Calculated properties

Task: estimate the r²SCAN+rVV10 result for NaCuHfSe<sub>3</sub> [Pnma].
Answer: magnetic moment 0.0 μB/atom